compound & space group & system & method & result \\
\hline
In$_{x}$Al$_{1-x}$As (x = 0.125)/AlAs$_{1-x}$Sb$_{x}$ (x = 0.875) grown on InP(001) & - & - & HSE06 + SOC & conduction band offset of AlAs$_{0.125}$Sb$_{0.875}$ with respect to In$_{0.125}$Al$_{0.875}$As 0.215 eV; valence band offset of In$_{0.125}$Al$_{0.875}$As with respect to AlAs$_{0.125}$Sb$_{0.875}$ -0.718 eV; calculated E$_{g}$(In$_{0.125}$Al$_{0.875}$As) 1.679 eV; calculated E$_{g}$(AlAs$_{0.125}$Sb$_{0.875}$) 1.176 eV \\
Dy5Tl3 & P63/mcm & (10-10) surface, ending in Tl over Dy & r2SCAN & azimuthally averaged tensile surface stress 0.4 N/m \\
monoclinic MnNbO$_{4}$ & #12 & evaluated at temperature T = 600 K & r2SCAN+U & median free path ℓ of the phonons that carry heat 14 nm; median heat-carrier speed 3.0 km/s; median relaxation time τ of the heat carriers 3.9 ps \\
monoclinic Mg$_{5}$VO$_{6}$ & #12 & - & HSE06 & calculated direct gap E$_{g}$^dir 3.34 eV \\
Sn3Sb2As & I4/mmm & - & r2SCAN & near-Fermi-level density of states (DOS, window half-width ≈ 0.2 eV) 0.395 states/eV per atom \\
monoclinic K$_{3}$Sr$_{2}$PaTe$_{6}$ & #12 & - & r2SCAN+rVV10 & hole effective mass perpendicular to the bc plane 1.8 m0; b-axis hole effective mass 2.7 m0; hole eff. mass (c direction) 6.9 m0 \\
cubic MoGe & #221 & using the MoSi cell parameters & LDA & near-Fermi-level density of states (DOS, window half-width ≈ 0.2 eV) 1.137 states/eV per atom \\
TaCu3 & P4/mmm & - & PBEsol & V/N 13.0 Å3/atom \\
RbY2TlSe4 & P-6m2 & -1% biaxial strain in the (11-20) plane & PBEsol & calculated electronic band gap 1.40 eV \\
Cr3Fe & Cmcm & -2.4% biaxial strain in the (001) plane & r2SCAN & maximum distance from Fe to its first-shell neighbors 2.829 Å; lattice strain Δd/d$_{0}$ of the (001) planes -0.971 % \\
tetragonal SrAg$_{5}$Cd & #119 & - & PBEsol & lowest ω$_{opt}$(Γ) (< 0 if imaginary) 64.49 1/cm; phonon contribution to the basal-plane electrical resistivity at 300 K 9.615 μΩ-cm; phonon-limited resistivity along the c axis at 300 K 13.08 μΩ-cm; EPC constant λ 0.282; electronic mean free path at T = 300 K 15.64 nm \\
(001)-oriented monoclinic Sn$_{5}$Se$_{4}$ surface & #14 & terminated by Sn over Se, from the bulk band edges & r2SCAN+rVV10 & surface ionization potential 4.84 eV \\